Computed values

Q: What does DFT (r2SCAN) give for Ba3Lu3H2O6F (space group C2)?
A: The unit-cell volume (30 atoms) is 475.2 Å³ and the volume per atom is 15.84 Å³.

Task: estimate the DFT (r2SCAN) result for MnAl2TiO6 (space group R3) (remark: not the ground state).
Answer: unit-cell volume (hexagonal axes) 284.6 Å³ and number of formula units Z 3

Task: estimate the PBE+D3(BJ) result for WTaSe2Te2 (space group P3m1).
Answer: unit-cell volume 135.8 Å³, number of formula units Z 1 and volume per atom 22.63 Å³

Task: estimate the hybrid DFT (HSE06) result for Pt3Cd (space group P4/mmm).
Answer: unit-cell volume (4 atoms) 63.96 Å³

Q: What does DFT (PBEsol) give for In2GaAlAs4 (space group P3m1)?
A: The unit-cell volume is 203.5 Å³ and the number of formula units Z is 1.

Q: What does rigid-ion Morse (force field) give for ZrTi3O8 (space group Cm)?
A: The unit-cell volume is 292.8 Å³, the number of formula units Z is 2 and the volume per atom is 12.20 Å³.

Q: What does MACE-MPA-0 (machine-learned potential) give for Li3In2 (space group R-3m)?
A: The unit-cell volume (hexagonal axes) is 285.8 Å³ and the number of atoms in the cell is 15.

Q: What does AM05 give for Cu2NiSn (space group Cmcm)?
A: The unit-cell volume (16 atoms) is 213.7 Å³.

Task: estimate the DFT (r2SCAN) result for FrPaB2O6 (space group Pmn21).
Answer: unit-cell volume 350.2 Å³ and number of formula units Z 2

Q: What does DFT (r2SCAN) give for TbAgAs2 (space group Pnma)?
A: The unit-cell volume is 330.6 Å³ and the number of formula units Z is 4.

Q: What does r2SCAN-L give for V7Cr (space group I4/mmm)?
A: The unit-cell volume (16 atoms) is 209.4 Å³.

Q: What does DFT (PBE) give for Mg17La2Mn4 (space group Cm)?
A: The unit-cell volume is 1039 Å³ and the number of atoms in the cell is 46.

Task: estimate the DFT (r2SCAN) result for Ga2TeS2 (space group I41md).
Answer: unit-cell volume 522.6 Å³ and number of formula units Z 4

Task: estimate the DFT (PBEsol) result for Mg3PdAu (space group Cmcm).
Answer: unit-cell volume 345.1 Å³, number of formula units Z 4 and volume per atom 17.25 Å³

Q: What does DFT (r2SCAN) give for GdRuO3 (space group Cmcm)?
A: The unit-cell volume (Z = 4) is 229.2 Å³ and the volume per atom is 11.46 Å³.

Q: What does r2SCAN+U give for NiGeO2 (space group P21)?
A: The unit-cell volume is 124.1 Å³ and the number of formula units Z is 2.

Q: What does PET-OMat-S (machine-learned potential) give for ordered Mg0.5Zn0.5 (space group Fd-3m)?
A: The unit-cell volume (16 atoms) is 288.3 Å³.

Q: What does r2SCAN+rVV10 give for CaPb2 (space group C2/m)?
A: The unit-cell volume is 351.1 Å³, the number of formula units Z is 4 and the volume per atom is 29.26 Å³.

Q: What does DFT (r2SCAN) give for RuIr7 (space group Fm-3m)?
A: The unit-cell volume is 454.4 Å³, the number of atoms in the cell is 32 and the volume per atom is 14.20 Å³.

Task: estimate the DFT (r2SCAN) result for Zr2V2MnAl (space group Cmcm).
Answer: unit-cell volume 413.3 Å³ and number of atoms in the cell 24

Task: estimate the DFT (PBEsol) result for NiPd8In5 (space group Amm2).
Answer: unit-cell volume 450.0 Å³ and number of atoms in the cell 28

Q: What does r2SCAN+rVV10 give for ordered Ga0.8Al0.2Sb (space group Imm2)?
A: The unit-cell volume is 571.8 Å³ and the number of atoms in the cell is 20.

Task: estimate the r2SCAN+U result for Ti2O3 (space group Pbcn).
Answer: unit-cell volume 209.0 Å³, number of atoms in the cell 20 and volume per atom 10.45 Å³

Task: estimate the DFT (PBE) result for fluorite-type PbO2.
Answer: unit-cell volume (12 atoms) 158.0 Å³